Computed values

Calculations on monoclinic Fe₈Co₂Ga (space group C2/m) with r2SCAN yield a magnetisation of 2.24 T and a spin polarisation at Fermi level of -32 %.

With r2SCAN, we obtain for orthorhombic VNi₁₄Rh (space group Amm2) a magnetisation of 0.57 T and a spin polarisation at Fermi level of -67 %.

With r2SCAN, we obtain for rhombohedral In₆AsO₁₂ (space group R-3) a magnetisation of 0.051 T and a spin polarisation at Fermi level of -95 %.

Calculations on hexagonal Y₁₀Al₃Sb₃ (space group P-62m) with r2SCAN yield a magnetisation of 0.023 T and a spin polarisation at Fermi level of -17 %.